Computed values

Within r²SCAN, AgAuPd6 [P4/mmm, No. 123] is found to have a mean atomic volume of 16 A^3/atom.
AlLiP2S6 [C2/c, No. 15] was studied in r2SCAN+rVV10, where its avg. Bader vol. (Li) equals 3.6 Å³, its avg. Bader vol. (Al) equals 4.8 Å³, its avg. Bader vol. (P) equals 10.8 Å³ and its avg. Bader vol. (S) equals 29.1 Å³.
Within r²SCAN, CrB-type CoY is found to have a shear modulus G of 31 GPa and a Young's modulus E of 81 GPa.
Within r²SCAN, Al2HfRu3 [P4/mmm, No. 123] is found to have an optical absorption per unit volume of a small spherical particle in water between 400 and 700 nm of 11 μm²/μm³ and an optical absorption per unit volume of a small spherical particle in water between 700 and 1350 nm of 11 μm²/μm³.
A Sn_Ga center in GaN (in the growth regime where the defect forms most readily) was studied in r2SCAN with HSE06 band edges (remark: further charges may be stable), where its formation energy with the Fermi level at midgap equals 1.31 eV.
Ga7InSb8 [F-43m, No. 216] was studied in the study of doping limits (r2SCAN+rVV10, against HSE06's band edges), where its E_C − E_F at the n-type doping limit equals -0.33 eV and its lowest Fermi level attainable by p-type doping, referenced to the VBM equals -0.71 eV.
A 2D slab of Pt4S3Se3Te2 [Cm, No. 8] (1L) was studied in LDA (remark: doubtful), where its conduction band minimum below the vacuum level equals 5.4 eV.
Within r²SCAN, In2PtY [Cmcm, No. 63] is found to have an unscreened Drude plasma energy of 3.93 eV, a smallest principal value of unscreened ħω_p of 3.32 eV, a ħω of the lowest plasmon of 12.64 eV, a LSPR quality factor −ε′/ε″ (λ = 633 nm) of 0.08, a percentage of solar radiation absorbed by an opaque slab of 44 % and a visible light transmission (VLT) through a 10 nm film of 24 %.
Within r²SCAN, Ca3LaSi8 [P-4m2, No. 115] is found to have an unscreened Drude plasma energy of 3.64 eV, a smallest principal value of unscreened ħω_p of 2.00 eV, a ħω of the lowest plasmon of 14.87 eV, a LSPR quality factor −ε′/ε″ (λ = 633 nm) of 0.10, a percentage of solar radiation absorbed by an opaque slab of 42 % and a visible light transmission (VLT) through a 10 nm film of 32 %.
Within r²SCAN, Sc3Se [Cmcm, No. 63] is found to have an elastic modulus c11 of 145 GPa, an elastic modulus c12 of 38.4 GPa, an elastic modulus c13 of 51.5 GPa, an elastic modulus c22 of 117 GPa, an elastic modulus c23 of 43.2 GPa and an elastic modulus c33 of 130 GPa.
Within r2SCAN+rVV10, GaInN2 [I-42d, No. 122] is found to have a density of 6.67 g/cm³, a formation energy ΔE_cp relative to the most competing phases of 31 meV/atom and an atomization energy per atom of 4.22 eV atom⁻¹.
Within r2SCAN+U, Fe13O15 [P-1, No. 2] is found to have an electron effective mass m* of 36.00 m0.
Within r²SCAN, C2HfSiZr3 [Cmcm, No. 63] is found to have a bulk modulus B of 172 GPa.
Within PET-OMat, harmonic, on a structure that the potential relaxed and DFT didn't, IrO6Sn2 [Pmn2_1, No. 31] is found to have a minimum optical mode frequency at Γ from a machine-learning force field (MLFF, imaginary modes negative) of 19 cm-1, an ω_max(Γ) (MLIP, no LO-TO splitting) of 715 cm-1, a lowest phonon frequency at cell-doubling wavevectors from a machine-learning potential (negative if imaginary) of 9 cm-1, a MLIP minimum phonon frequency ω_min (negative if imaginary, otherwise 0) of 0 cm-1, a highest phonon frequency from a machine-learned interatomic potential of 726 cm-1 and a mean phonon frequency ⟨ω⟩ (MLIP) of 378 cm-1.
A H_i center in erbium pyrogermanate (Er2Ge2O7) was studied in DD-RSH-CAM (remark: 4f levels left out), where its (-1/+1) level relative to the valence band maximum equals 5.77 eV and its (-1/+1) level's depth below the conduction band minimum equals 1.78 eV.
Within r2SCAN+rVV10, P4/mmm FePt(100) on Pnma GaO2H(100) is found to have a minimum atom–atom distance between film and substrate of 2.02 Å and a dipole potential step across the interface of -0.29 eV.